In₃SiZr₅ in P6₃/mcm, #193 was studied in r²SCAN+rVV10, where its net moment equals 0.00 μB/formula unit. PRuV in Pnma, #62 was studied in r²SCAN, where its net moment equals 0.00 μB/formula unit. Within r²SCAN+U, Ni3TiO5 in R-3m (remark: the magnetic order is undecided) is found to have a net moment of 3.00 μB/formula unit. Al₅CuO₉ in P-3, #147 was studied in r²SCAN (remark: the magnetic order is undecided), where its net moment equals 2.00 μB/formula unit. Within HSE06, F₂OPu₂S in P-4m2, #115 (remark: another spin order may be lower) is found to have a net moment of 10.00 μB/formula unit. Hf3Te2S2Br4 in P2/m was studied in r²SCAN+rVV10, where its net moment equals 0.00 μB/formula unit. Within r²SCAN, GeInNi in Pbcm, #57 is found to have a net moment of 0.00 μB/formula unit. Within GGA-PBEsol, CuIr in Pm-3m, #221 (remark: another spin order may be lower) is found to have a net moment of 0.59 μB/formula unit. YbNi2H7 in P6/mmm was studied in r²SCAN, where its net moment equals 0.00 μB/formula unit. GaRbSn₃ in I4mm, #107 was studied in r²SCAN+rVV10, where its net moment equals 0.00 μB/formula unit. Within r²SCAN+rVV10, Te₄VW in Amm2, #38 (remark: another spin order may be lower) is found to have a net moment of 1.00 μB/formula unit. CrMnPt4Al2 in P4/mmm was studied in OFR2 (remark: not the ground state), where its net moment equals 7.8 μB/formula unit. CsCaYCl6 in P312 was studied in GGA-PBE, where its net moment equals 0.00 μB/formula unit. Within LDA, Fe₃GaSi₂ in P6/mmm, #191 is found to have a net moment of 0.00 μB/formula unit. RbOH in P4/nmm was studied in r²SCAN, where its net moment equals 0.00 μB/formula unit. Within r²SCAN, CaGe₂Rh₂ in I4/mmm, #139 is found to have a net moment of 0.00 μB/formula unit. Li2Cr3TeO8 in R-3m was studied in GGA-PBEsol (remark: another spin order may be lower), where its net moment equals 8.00 μB/formula unit. Within LDA, Fe₂MnNi₃ in P4/mmm, #123 (remark: another spin order may be lower) is found to have a net moment of 5.58 μB/formula unit. AlGeSbTe in P3m1, #156 was studied in r²SCAN, where its net moment equals 0.00 μB/formula unit. Cu₄K₂Si₃Te₉ in Im-3, #204 was studied in r²SCAN+rVV10, where its net moment equals 0.00 μB/formula unit. Within rVV10, CuF₂MnO₂ in Cmmm, #65 (remark: other calculations of this phase find no net moment) is found to have a net moment of 2.38 μB/formula unit. Bi₂In₂Sn in C2/m, #12 was studied in r²SCAN+rVV10, where its net moment equals 0.00 μB/formula unit. Within r²SCAN+rVV10, AsNa₃S₄ in P-42₁c, #114 is found to have a net moment of 0.00 μB/formula unit. Within r²SCAN+rVV10, Co₂Sc₂Se₅ in Cmc2₁, #36 is found to have a net moment of 0.00 μB/formula unit. Lu2ZrO4Te in P4/mmm was studied in r²SCAN, where its net moment equals 0.00 μB/formula unit. Bi₂GeTe₄ in R-3m, #166 was studied in r²SCAN, where its net moment equals 0.00 μB/formula unit. SbSnTe₃ in R3m, #160 was studied in r²SCAN+rVV10, where its net moment equals 0.00 μB/formula unit. Na₂Po in Fm-3m, #225 was studied in r²SCAN+rVV10, where its net moment equals 0.00 μB/formula unit. Within r²SCAN+rVV10, C₂Cl₅La₄ in Immm, #71 is found to have a net moment of 0.00 μB/formula unit. F₃Fe in P6₃22, #182 was studied in r²SCAN+U, where its net moment equals 0.00 μB/formula unit. Within r²SCAN+D4, SiTaTe in P4/nmm, #129 is found to have a net moment of 0.00 μB/formula unit. TiVC2 in R-3m was studied in GGA-PBEsol, where its net moment equals 0.00 μB/formula unit.